formula, symmetry, functional, result
Cu2ZnSnSe3S, "P1, #1", r2SCAN, hole effective mass at 21° from the a* axis 0.48 mₑ; hole effective mass at 24° from the b axis 0.74 mₑ; hole eff. mass (46° from a) 1.3 mₑ
Sr3YbRhO6, "R-3c, #167", r2SCAN, hole effective mass mh* in the (001) plane 5.5 mₑ; mh* along c 9.1 mₑ
SrBe2MnF8, "C2/m, #12", r2SCAN+U, mh* (∥ b) 14 mₑ
K2Mo2O5(C2O4)2·2H2O, "P21/c, #14", r2SCAN+U+rVV10, mh* (∥ b) 12 mₑ; hole effective mass at 8° from the a* axis 19 mₑ
C18H14ClN3O3, "P-1, #2", r2SCAN+rVV10, hole eff. mass (17° from a) 8.5 mₑ; hole effective mass at 17° from the normal to the ab plane 26 mₑ; mh* (17° from b*) 38 mₑ
RbLiZnO2, "I-4m2, #119", r2SCAN, hole effective mass mh* in the (001) plane 3.5 mₑ; mh* along c 3.3 mₑ
NaLiPbO3, "C2/m, #12", r2SCAN, mh* (∥ b) 2.2 mₑ; hole effective mass at 3° from the a* axis 5.0 mₑ; effective hole mass along a direction tilted 3° from the c axis 7.9 mₑ
Pb2VCl6, "R-3, #148", r2SCAN+U+rVV10, hole effective mass mh* in the (001) plane 7.0 mₑ
Cu2HgSiTe2S2, "C2, #5", r2SCAN, hole effective mass at 23° from the normal to the ab plane 0.18 mₑ; mh* (∥ b) 0.55 mₑ; hole eff. mass (3° from [10−1]) 2.5 mₑ
K2RhTe3O12, "R-3m, #166", r2SCAN, hole effective mass mh* in the (001) plane 4.8 mₑ; mh* along c 1.4 mₑ
BiTe2, C2/m, r2SCAN+rVV10, mh* (∥ b) 0.11 mₑ; hole eff. mass (4° from a) 0.20 mₑ; hole effective mass at 4° from the normal to the ab plane 1.1 mₑ
LiAc4PtO8, "Cmmm, #65", r2SCAN, a-axis hole effective mass 15 mₑ; mh* (∥ b) 16 mₑ
chromium tetrafluoride (CrF4), "I41md, #109", r2SCAN+U, hole effective mass mh* in the (001) plane 8.0 mₑ; mh* along c 14 mₑ
La2ReO5, I4/m, r2SCAN, hole effective mass mh* in the (001) plane 15 mₑ; mh* along c 1.6 mₑ
C10H12F8, "P21/c, #14", r2SCAN+rVV10, mh* (∥ b) 2.9 mₑ; mh* along c 3.4 mₑ; hole effective mass along a* 26 mₑ
CaSn(PO4)2, C2/c, r2SCAN, hole effective mass at 26° from the normal to the ab plane 1.6 mₑ; mh* (∥ b) 1.9 mₑ; hole eff. mass (7° from [10−1]) 8.1 mₑ
RbY2InS4, "P-6m2, #187", r2SCAN+rVV10, hole effective mass mh* in the (001) plane 2.0 mₑ; mh* along c 0.53 mₑ
Tl2AgF8, C2/m, r2SCAN, hole eff. mass (14° from [101]) 1.6 mₑ; mh* (∥ b) 6.4 mₑ; hole eff. mass (19° from [10−1]) 9.3 mₑ
KPuGeS3, "P21/m, #11", r2SCAN+rVV10, mh* (∥ b) 5.8 mₑ; hole eff. mass (2° from [101]) 45 mₑ
C18H8S6, P21/c, r2SCAN+rVV10, hole effective mass at 19° from the normal to the ab plane 4.1 mₑ; mh* (∥ b) 6.0 mₑ; hole eff. mass (19° from a) 48 mₑ
Ra2PoF8, "Imm2, #44", r2SCAN, mh* (∥ b) 2.9 mₑ; a-axis hole effective mass 4.2 mₑ; mh* along c 6.6 mₑ
MgV2O2(PO4)2, P1, r2SCAN+U, mh* (∥ b) 2.4 mₑ; hole effective mass at 11° from the a* axis 38 mₑ
La4N2Te3, Pnma, r2SCAN+rVV10, a-axis hole effective mass 0.22 mₑ; mh* along c 2.7 mₑ; mh* (∥ b) 4.2 mₑ
RbCdAuSe2, Cmme, r2SCAN+rVV10, mh* (∥ b) 0.44 mₑ; mh* along c 0.72 mₑ; a-axis hole effective mass 2.8 mₑ